First-principles data

compound & space group & theory & remark & result \\
\hline
La3Pt2CuIn3 & P-62m & r2SCAN meta-GGA & - & unit cell volume (Z = 1) 214.1 Å³ \\
Sr$_5$Pd & P4/mmm & r2SCAN meta-GGA & - & unit cell volume (Z = 1) 266.1 Å³ \\
Hg$_4$Sn$_2$S$_5$Te & P3m1 & MACE-MPA-0 (machine-learned potential) & - & unit cell volume (12 atoms) 286.4 Å³; volume per atom 23.87 Å³ \\
SrPd$_2$As$_2$ & I4/mmm & PET-MAD-S 1.6 (machine-learned potential) & - & unit cell volume (Z = 2) 198.7 Å³ \\
TaPd$_5$Al$_4$ & P4/mmm & PET-OMat-S (machine-learned potential) & - & unit cell volume 149.1 Å³; number of atoms in the cell 10 \\
niobium dinitride & C2/m & r2SCAN meta-GGA & - & unit cell volume 2215 Å³; number of formula units Z 48; volume per atom 15.38 Å³ \\
MgZn5Se6 & Cm & DFT (PBE) & - & unit cell volume (24 atoms) 580.7 Å³; volume per atom 24.20 Å³ \\
HfAuGa & P-6m2 & r²SCAN+SOC & doubtful: it relaxed to a cell whose proportions differ from the given one's by over 8% & unit cell volume 108.2 Å³; number of formula units Z 2 \\